Q: What does DFT (r2SCAN) give for La4N3H (space group Cmmm)?
A: The unit-cell volume (16 atoms) is 293.6 Å³.